DFT results

GaB7N8 (#44); r²SCAN+D4; conventional cell volume (32 atoms): 312.7 Å³
Mg3VIn8Sn4As16 (#8); r²SCAN+rVV10; volume of the unit cell (Z = 2): 1766 Å³
CdRhPuO6 (#163); DFT (r2SCAN); cell volume: 232.6 Å³; number of atoms in the cell: 18
Bi3SbSTe5 (#160); PET-OMat-S+D3(BJ) (machine-learned potential); unit cell volume (hexagonal axes, 30 atoms): 957.0 Å³